Gd2V2O7 (space group C2) by r²SCAN+U → hull distance 114 meV/atom, density 5.36 g/cm³
single-layer PbI2 in contact with Pt(111) by r²SCAN+rVV10 → unrelaxed work of adhesion 0.559 J/m², interlayer spacing at the contact 2.82 angstrom, contact work function 5.83 eV, VL shift on addition of the two-dimensional layer -1.17 eV